LDA gives Cu3Au-type Pt3Sn (at 6 GPa) a mean density of states in a window of roughly ±0.2 eV centred on EF of 0.291 states/eV per atom and an avg. Fermi velocity vF of 3.256 10⁵ m/s.